At the hybrid DFT (HSE06) level, a $\mathrm{Vac_{Hf}}$ center in HfSiO$_{4}$ (hafnium orthosilicate) in #141 (remark: v_Hf(-4) may not be converged) shows a (2-/4-) transition level above the valence band of 2.14 eV and a (2-/4-) transition level below the conduction band of 5.10 eV.

According to hybrid DFT (HSE06), a $\mathrm{N_{Ga}}$ center in wurtzite gallium(III) nitride has a (2+/+) double donor level above the valence band of 0.80 eV, a (2+/+) double donor level below the conduction band of 2.39 eV, a (+/0) donor level above the valence band of 2.03 eV and a (+/0) donor level below the conduction band of 1.17 eV.

According to DD-RSH-CAM, a $\mathrm{W_{Sb}}$ center in ordoñezite (zinc antimonate) (remark: further charges may be stable) has a (+/0) donor level above the valence band of 3.45 eV.

According to r2SCAN with HSE06 band edges, a $\mathrm{Vac_{Mg}}$ center in MgCdO$_{2}$ in #160 has a (2+/+) double donor level above the valence band of 0.25 eV, a (2+/+) double donor level below the conduction band of 1.92 eV, a (-/2-) double acceptor level above the valence band of 1.61 eV and a (-/2-) double acceptor level below the conduction band of 0.56 eV.

At the hybrid DFT (HSE06) level, a $\mathrm{Cl_{O}}$ center in SrTe$_{3}$O$_{8}$ in #84 (on the crystallographic 8k site with (x, y, z) = (0.19, 0.59, 0.19)) shows a (+/-) transition level above the valence band of 2.55 eV and a (+/-) transition level below the conduction band of 1.18 eV.

At the hybrid DFT (HSE06) level, C on As's site next to interstitial H in cubic BAs in F-43m shows a (0/-) acceptor level above the valence band of 1.19 eV and a (0/-) acceptor level below the conduction band of 0.64 eV.

According to r2SCAN with HSE06 band edges, a $\mathrm{Si_{Ga}}$ center in luzonite-type InGa$_{3}$P$_{4}$ in #215 has a (+/0) donor level above the valence band of 2.03 eV and a (+/0) donor level below the conduction band of 0.02 eV.

According to DD-RSH-CAM, Be on B's site in Ra2B5O9I in Pnn2 (site 4c at 0.18 0.3 0.5) (remark: further charges may be stable) has a (0/-) acceptor level above the valence band of 1.89 eV and a (0/-) acceptor level below the conduction band of 4.95 eV.

At the hybrid DFT (HSE06) level, a $\mathrm{Vac_{Ba}}$ center in BaLa$_{2}$ZnO$_{5}$ in #140 shows a (0/2-) transition level above the valence band of 0.49 eV and a (0/2-) transition level below the conduction band of 4.16 eV.

According to r2SCAN with HSE06 band edges, Ca on Mg's site in CaMgSi2O6 in C2/c has a (+/0) donor level above the valence band of 1.22 eV and a (+/0) donor level below the conduction band of 5.28 eV.

According to DD-RSH-CAM, a $\mathrm{H_{i}}$ center in AgCu$_{2}$PS$_{4}$ in #31 has a (+/-) transition level above the valence band of 1.45 eV and a (+/-) transition level below the conduction band of 1.41 eV.

At the DD-RSH-CAM level, a $\mathrm{Vac_{S}}$ center in Cd$_{3}$O$_{2}$S in #9 (remark: further charges may be stable) shows a (2+/+) double donor level above the valence band of 1.53 eV, a (2+/+) double donor level below the conduction band of 0.05 eV, a (+/0) donor level above the valence band of 1.56 eV and a (+/0) donor level below the conduction band of 0.01 eV.